Crystal & Space group & Theory & Total magnetic moment per formula unit [μ_B] \\
\hline
Zn16PbGe15Sb32 & P-4, #81 & HSEsol & 0.00 \\
SnO·2H2O & Cmc2_1, #36 & r²SCAN+rVV10 & 0.00 \\